DFT results

Crystal, Symmetry, Theory, Result
Rh2Mn3Se8, "C2/m, #12", r2SCAN, nearest-neighbour bond length d(Rh–Se) 2.48 Å; nearest-neighbour bond length d(Mn–Se) 2.49 Å
PtLaCaGe2, "C2/m, #12", r2SCAN, nearest-neighbour Ge–Ge distance 2.48 Å; nearest-neighbour bond length d(Pt–Ge) 2.51 Å; nearest-neighbour bond length d(Ca–Pt) 3.08 Å; nearest-neighbour bond length d(La–Ge) 3.17 Å
SnGa3Zn4Sr2, "P-4m2, #115", r2SCAN, nearest-neighbour bond length d(Zn–Ga) 2.50 Å; nearest-neighbour bond length d(Zn–Sn) 2.72 Å; nearest-neighbour bond length d(Sr–Zn) 3.34 Å
C11H15ClN4O, "P-1, #2", r2SCAN+rVV10, nearest-neighbour bond length d(H–N) 1.00 Å; nearest-neighbour bond length d(C–H) 1.09 Å; nearest-neighbour bond length d(C–O) 1.23 Å; nearest-neighbour bond length d(C–N) 1.31 Å; nearest-neighbour C–C distance 1.40 Å; nearest-neighbour bond length d(C–Cl) 1.75 Å
FeNa3S3, "P2_1/c, #14", r2SCAN, nearest-neighbour bond length d(Fe–S) 2.24 Å; nearest-neighbour bond length d(Na–S) 2.75 Å
FeZrGe3, "Pbcm, #57", r2SCAN, nearest-neighbour bond length d(Fe–Ge) 2.46 Å; nearest-neighbour Ge–Ge distance 2.66 Å; nearest-neighbour bond length d(Zr–Ge) 2.80 Å
Nd4O4Se3, "Amm2, #38", r2SCAN, nearest-neighbour bond length d(Nd–O) 2.31 Å; nearest-neighbour Se–Se distance 2.48 Å
TiCuF6, "P-1, #2", r2SCAN+U, nearest-neighbour bond length d(Ti–F) 1.84 Å; nearest-neighbour bond length d(Cu–F) 1.93 Å
PdPb2LiO6, "P2_1/c, #14", r2SCAN, nearest-neighbour bond length d(Pd–O) 1.98 Å; nearest-neighbour bond length d(Li–O) 2.06 Å; nearest-neighbour bond length d(Pb–O) 2.23 Å
CrGdBr6, "C2, #5", r2SCAN+U+rVV10, nearest-neighbour bond length d(Cr–Br) 2.52 Å; nearest-neighbour bond length d(Gd–Br) 2.81 Å
CaYCo, Cmcm, r2SCAN, nearest-neighbour Co–Co distance 2.24 Å; nearest-neighbour bond length d(Y–Co) 2.86 Å; nearest-neighbour bond length d(Ca–Co) 3.52 Å
AlBa4As4, "P4_2/nmc, #137", r2SCAN+rVV10, nearest-neighbour bond length d(Al–As) 2.50 Å; nearest-neighbour bond length d(Ba–Al) 3.31 Å
Ca3Cs2F8, "C2/m, #12", r2SCAN, nearest-neighbour bond length d(Ca–F) 2.23 Å; nearest-neighbour bond length d(Cs–F) 2.89 Å
MgCuAg2F6, "P2_1/c, #14", r2SCAN, nearest-neighbour bond length d(Cu–F) 1.89 Å; nearest-neighbour bond length d(Mg–F) 1.97 Å; nearest-neighbour bond length d(Ag–F) 2.43 Å
CuLaON, "P4/nmm, #129", r2SCAN, nearest-neighbour bond length d(Cu–N) 2.06 Å; nearest-neighbour bond length d(La–O) 2.34 Å
PtBaBr4, "I-4m2, #119", r2SCAN+rVV10, nearest-neighbour bond length d(Pt–Br) 2.45 Å; nearest-neighbour bond length d(Ba–Br) 3.28 Å
Ra2OsO6H, "Cm, #8", r2SCAN, nearest-neighbour bond length d(O–H) 0.97 Å; nearest-neighbour bond length d(Os–O) 1.79 Å; nearest-neighbour bond length d(Ra–O) 2.76 Å
Mg5Al9, R-3m, r2SCAN, nearest-neighbour Al–Al distance 2.63 Å; nearest-neighbour bond length d(Mg–Al) 2.74 Å; nearest-neighbour Mg–Mg distance 3.07 Å
Rh5CrV2, "Pbam, #55", r2SCAN, nearest-neighbour bond length d(V–Rh) 2.60 Å; nearest-neighbour bond length d(Cr–Rh) 2.61 Å
Ta2ScRb3O8, "P-3m1, #164", r2SCAN, nearest-neighbour bond length d(Ta–O) 1.80 Å; nearest-neighbour bond length d(Sc–O) 2.13 Å; nearest-neighbour bond length d(Rb–O) 2.65 Å
Ni3TaS4, "P-43m, #215", r2SCAN, nearest-neighbour bond length d(Ta–S) 2.30 Å; nearest-neighbour bond length d(Ni–S) 2.31 Å
MnBi2Cs4Cl12, "R-3m, #166", r2SCAN+U+rVV10, nearest-neighbour bond length d(Mn–Cl) 2.51 Å; nearest-neighbour bond length d(Bi–Cl) 2.58 Å; nearest-neighbour bond length d(Cs–Cl) 3.71 Å
Ga4Mg3, "Immm, #71", r2SCAN, nearest-neighbour Ga–Ga distance 2.85 Å; nearest-neighbour bond length d(Mg–Ga) 2.92 Å
TiLaSb3, "Pbcm, #57", r2SCAN+rVV10, nearest-neighbour bond length d(Ti–Sb) 2.75 Å; nearest-neighbour Sb–Sb distance 3.09 Å; nearest-neighbour bond length d(La–Sb) 3.34 Å
C6H14ClGdN10O7, "P-1, #2", r2SCAN+rVV10, nearest-neighbour bond length d(H–Cl) 2.14 Å; nearest-neighbour bond length d(Gd–O) 2.36 Å
Rb4PrAc3O8, R-3m, r2SCAN, nearest-neighbour bond length d(Pr–O) 2.48 Å; nearest-neighbour bond length d(Ac–O) 2.53 Å; nearest-neighbour bond length d(Rb–O) 3.01 Å
PtNiCrV, "Pmmm, #47", r2SCAN, nearest-neighbour bond length d(Ni–Pt) 2.62 Å; nearest-neighbour bond length d(V–Cr) 2.62 Å
Ni3Ge, I4/mmm, r2SCAN, nearest-neighbour bond length d(Ni–Ge) 2.48 Å; nearest-neighbour Ni–Ni distance 2.48 Å
Ru5Nb, "Cmmm, #65", r2SCAN, nearest-neighbour Ru–Ru distance 2.61 Å; nearest-neighbour bond length d(Nb–Ru) 2.70 Å
Ti5Pd5Cu2, C2/m, r2SCAN, nearest-neighbour bond length d(Ti–Pd) 2.60 Å; nearest-neighbour bond length d(Pd–Cu) 2.63 Å; nearest-neighbour bond length d(Ti–Cu) 2.64 Å
Sn2UF8, "C2/m, #12", r2SCAN+rVV10, nearest-neighbour bond length d(Sn–F) 2.12 Å; nearest-neighbour bond length d(U–F) 2.16 Å
Al2PtHf, "Cmcm, #63", r2SCAN, nearest-neighbour bond length d(Pt–Al) 2.50 Å; nearest-neighbour bond length d(Hf–Pt) 2.74 Å